Computed values

| compound | space group | method | heat capacity C$_v$ at 50 K [J/(mol K)] | heat capacity C$_v$ at 100 K [J/(mol K)] | heat capacity C$_v$ at 200 K [J/(mol K)] | heat capacity C$_v$ at 298 K [J/(mol K)] | heat capacity C$_v$ at 600 K [J/(mol K)] | heat capacity C$_v$ at 1000 K [J/(mol K)] |
|---|---|---|---|---|---|---|---|---|
| SrGa$_2$(P$_2$O$_7$)$_2$ | P$\bar{1}$ | r2SCAN meta-GGA | 46 | 130 | 256 | 334 | 447 | 491 |
| ZrTiN | Pmmn | r2SCAN meta-GGA | 9.0 | 27.0 | 49.5 | 60.3 | 70.5 | 73.2 |
| SrCaMgSbP | Cmc21 | r²SCAN+rVV10 | 37.0 | 78.5 | 108.5 | 117.0 | 122.5 | 124.0 |
| HfGeS$_4$ | Cmc2$_1$ | r²SCAN+rVV10 | 29.4 | 73.2 | 118.2 | 133.2 | 145.2 | 148.2 |